## La$_{2}$MnSb$_{4}$ (space group P$\bar{4}$m2, tetragonal)
r2SCAN+rVV10 results
incompressibility: 60 GPa

## CrFe$_{7}$ (space group I4/mmm, tetragonal)
r2SCAN+SOC results
chromium orbital moment m$_{orb}$ for S ∥ a: -0.022 Bohr magnetons